DFT-HSE06 predicts that the Br self-interstitial (Brᵢ) in RbSbBrF₃ in P1̄, triclinic has a charge-state transition level (+/0) referenced to the VBM of 1.52 eV, a charge-state transition level (+/0) under the CBM of 3.25 eV, a charge-state transition level (0/-) referenced to the VBM of 1.66 eV and a charge-state transition level (0/-) under the CBM of 3.12 eV.